We ran DFT (r2SCAN) on monoclinic Cs₂Cd₂F₇ in C2/m and found that its energy above the ground-state hull is 69 meV atom⁻¹, its cohesive energy is 3.30 eV per atom, its D(EF) is 0.27 per eV per atom, its Sommerfeld constant without mass enhancement is 6.9 mJ/(mol K²) and its density ρ is 4.74 g/cm³.
We ran PBEsol+DMFT on monoclinic Co₃Ga₂SnGe in C2/c and found that its linear specific heat coefficient γ is 20.902 mJ/(mol K²).
When rhombohedral MgZn₂WO₆ in R3 is calculated with DFT (r2SCAN), the CV at 50 K is 32 J/(mol K), the CV at 100 K is 80 J/(mol K), the CV at 200 K is 152 J/(mol K), the CV at 298 K is 191 J/(mol K), the CV at 600 K is 231 J/(mol K) and the CV at 1000 K is 242 J/(mol K).
When MnPt2 in I41/amd is calculated with DFT (r2SCAN), the energy above the ground-state hull is 1 meV atom⁻¹, the cohesive energy is 5.46 eV per atom, the D(EF) is 0.35 per eV per atom, the Sommerfeld constant without mass enhancement is 2.49 mJ/(mol K²), the density ρ is 16.51 g/cm³ and the formation energy per atom including spin-orbit coupling is -0.575 eV per atom.